{"formula": "Pt3PdSr2Si4", "sg": "#115", "xc": "r²SCAN", "calculated band gap with spin-orbit coupling [eV]": 0.00}
{"formula": "Al4Pt5Nb", "sg": "#47", "xc": "r²SCAN", "calculated band gap with spin-orbit coupling [eV]": 0.00}
{"formula": "Ca5GeBr12", "sg": "C2/m", "xc": "HSE", "calculated band gap with spin-orbit coupling [eV]": 4.46}
{"formula": "Mo5NbTa2", "sg": "#139", "xc": "r²SCAN", "calculated band gap with spin-orbit coupling [eV]": 0.00}
{"formula": "ZnTe0.489Se0.511", "sg": "F-43m", "case": "random alloy", "xc": "HSE", "calculated band gap with spin-orbit coupling [eV]": 1.93, "calculated gap bowing [eV]": 1.11}
{"formula": "Ta4RuRh5", "sg": "P-1", "xc": "r²SCAN", "calculated band gap with spin-orbit coupling [eV]": 0.00}
{"formula": "Th2Re2Si2C", "sg": "C2/m", "xc": "r²SCAN", "calculated band gap with spin-orbit coupling [eV]": 0.00}
{"formula": "ordered La3GeTe1.5Se0.5", "sg": "#12", "xc": "r²SCAN+rVV10", "calculated band gap with spin-orbit coupling [eV]": 0.00}
{"formula": "Au2Ag3La4", "sg": "#164", "xc": "r²SCAN", "calculated band gap with spin-orbit coupling [eV]": 0.00}
{"formula": "GaIn2Au3", "sg": "#63", "xc": "r²SCAN", "calculated band gap with spin-orbit coupling [eV]": 0.00}
{"formula": "Rb2ScUSe4", "sg": "P2/m", "xc": "r²SCAN+rVV10", "calculated band gap with spin-orbit coupling [eV]": 0.00}
{"formula": "Sn2Ir2Ba", "sg": "#139", "xc": "r²SCAN", "calculated band gap with spin-orbit coupling [eV]": 0.00}
{"formula": "K5Np3O12", "sg": "P-62m", "xc": "r²SCAN", "calculated band gap with spin-orbit coupling [eV]": 0.00}
{"formula": "TaNbW", "sg": "Fmm2", "xc": "r²SCAN", "calculated band gap with spin-orbit coupling [eV]": 0.00}
{"formula": "Pt2Ir3Rh2", "sg": "#65", "xc": "r²SCAN", "calculated band gap with spin-orbit coupling [eV]": 0.00}
{"formula": "Ir4Sc5La", "sg": "#123", "xc": "r²SCAN", "calculated band gap with spin-orbit coupling [eV]": 0.00}